Simulation summary

Q: What does r2SCAN+rVV10 give for Hf3TiSe5Te3 in P3m1?
A: The unit cell volume is 316.8 Å³, the number of atoms in the cell is 12 and the volume per atom is 26.40 Å³.

Q: What does r²SCAN give for ZrO2 in P42/nmc?
A: The unit cell volume (6 atoms) is 67.80 Å³ and the volume per atom is 11.30 Å³.

Task: estimate the GGA-PBEsol result for VRh in P2/m, No. 10.
Answer: unit cell volume (Z = 3) 79.05 Å³

Task: estimate the r²SCAN result for ZnGeO3 in Amm2, No. 38.
Answer: unit cell volume (10 atoms) 141.9 Å³

Task: estimate the r²SCAN result for CsKPdAs2 in Cmcm, No. 63.
Answer: unit cell volume 608.8 Å³, number of atoms in the cell 20 and volume per atom 30.44 Å³

Q: What does HSE give for AgCuHgSiSe4 in I-4, No. 82?
A: The unit cell volume is 388.9 Å³ and the number of formula units Z is 2.

Q: What does PET-OMAD-S (machine-learned potential) give for PdZn5 in P2/m?
A: The unit cell volume (Z = 1) is 82.27 Å³ and the volume per atom is 13.71 Å³.

Q: What does r²SCAN give for W2NiRu in P4/mmm, No. 123?
A: The unit cell volume is 55.56 Å³ and the number of atoms in the cell is 4.

Task: estimate the r²SCAN result for Ni4BeB4 in Immm.
Answer: unit cell volume 143.8 Å³, number of atoms in the cell 18 and volume per atom 7.990 Å³

Task: estimate the r2SCAN+U result for K2Tl2Ni3Cl10 in C2/m, No. 12.
Answer: unit cell volume (34 atoms) 851.7 Å³

Task: estimate the HSE result for AgCuMgSiS4 in I-4, No. 82.
Answer: unit cell volume (Z = 2) 325.9 Å³

Q: What does PET-MAD-S 1.6 (machine-learned potential) give for MgGeN2 in R-3m, No. 166?
A: The unit cell volume (hexagonal axes, 12 atoms) is 112.2 Å³.

Q: What does r2SCAN+rVV10 give for SiS2 in P4_2/nmc, No. 137?
A: The unit cell volume is 124.7 Å³ and the number of atoms in the cell is 6.

Task: estimate the rVV10 result for C2H6Cu in P2_1/c, No. 14.
Answer: unit cell volume (Z = 2) 143.9 Å³ and volume per atom 7.993 Å³

Task: estimate the GGA-PBEsol result for BaMo3Te3 in P6_3/m, No. 176.
Answer: unit cell volume (Z = 2) 350.8 Å³

Q: What does SevenNet-l3i5 (machine-learned potential) give for ZrNi6Sb in P4/mmm, No. 123?
A: The unit cell volume (Z = 1) is 103.8 Å³.